| formula | symmetry | case | method | remark | electron work function [eV] |
|---|---|---|---|---|---|
| La3NiSi3 | Imm2 | (010) surface, 4.3 Å film | DFT-HSE06 | - | 2.84 |
| Heusler Co2TiSn | Fm-3m | (110) surface | DFT-PBEsol | - | 4.35 |
| Zr4NiP | P4/mcc, tetragonal | (001) facet, terminated by 4 Zr, with NiP beneath | DFT-r2SCAN | - | 3.88 |
| Sc5Ni4Zn | P4/mmm, tetragonal | (110) facet, 8.9 Å thick layer | DFT-r2SCAN | - | 3.57 |
| Au3Ag2In2 | P-1, triclinic | (001) facet, 6.6 Å thick layer | WC | doubtful | 3.81 |
| SrPt5 | P6/mmm, hexagonal | (0001) facet, terminated by 3 Pt, with SrPt2 beneath | DFT-r2SCAN | - | 5.57 |
| B2 MnNi | Pm-3m | (211) surface | DFT-r2SCAN | - | 4.23 |
| Ag2ZnIn7 | I4/mmm, tetragonal | (112) facet | DFT-r2SCAN | - | 4.07 |